First-principles data

We ran HSE06 on FeLa2O4 (#139) (remark: doubtful: the run may have ended in a false, metastable or unconverged electronic or spin state; other calculations of this phase find no net moment) and found that its total magnetic moment per formula unit is 2.00 μB.